Computed values

La2PtSn4 (Amm2); r2SCAN; single-crystal elastic constant C11 124 GPa; single-crystal elastic constant C12 36.2 GPa; single-crystal elastic constant C13 53.5 GPa; single-crystal elastic constant C22 110 GPa; single-crystal elastic constant C23 53.3 GPa; single-crystal elastic constant C33 88.7 GPa
IO4Sc2Tm (P4/mmm); HSEsol (remark: doubtful: the run may have ended in a false, metastable or unconverged electronic or spin state); DOS within ~0.2 eV of E_F 0.337 states/eV per atom; spin polarization around the Fermi energy -100 %; maximum site-projected spin moment 1.946 μB
ScCo2Ga (Fm-3m); r2SCAN; Ga 4p PDOS per atom integrated over occupied states 2.7; mean energy of the filled gallium 4p states measured from the Fermi level -2.89 eV
a-Si42.86N57.14, B at an interstitial site, site-averaged; HSE06 (remark: this method missed its lab check in oxides; a learned potential made the glass; only 2 of 6 sites gave a value); E_t − E_V, vertical transition +3 → +2 3.05 eV; vertical (Franck–Condon) +3 → +2 transition level below the CBM 1.24 eV